Computed values

Crystal, Symmetry, Method, Result
Ba3CuSb2O9, Cmc21, r2SCAN, cell volume V (Z = 4) 843.6 Å³; volume per atom 14.06 Å³
CdGeN2, I-42d, PET-OMat-S (machine-learned potential), cell volume V (16 atoms) 216.4 Å³
Li2SrGeS4, "I-42m, tetragonal", r2SCAN, cell volume V 336.8 Å³; number of atoms in the cell 16
ordered Zr0.5Ti0.5MoSi, "P4mm, tetragonal", r2SCAN-L, cell volume V (6 atoms) 98.27 Å³
RbKPdP2, "Cmcm, orthorhombic", r2SCAN+rVV10, cell volume V (20 atoms) 547.8 Å³; volume per atom 27.39 Å³
BaLaFeO4, I4mm, HSE06, cell volume V 205.1 Å³; number of formula units Z 2
tetragonal KHF2, -, r2SCAN, cell volume V 212.2 Å³; number of formula units Z 4; volume per atom 13.26 Å³
FeCo, Pnma, HISS, cell volume V (Z = 4) 98.84 Å³; volume per atom 12.35 Å³